First-principles data

crystal, symmetry, method, mean-field ordering temperature excluding 4f moments [K], Curie–Weiss temperature excluding 4f moments [K], highest magnon speed [km s⁻¹]
AlFeSm3S7, "P63, #173", r2SCAN, 293, -298, 18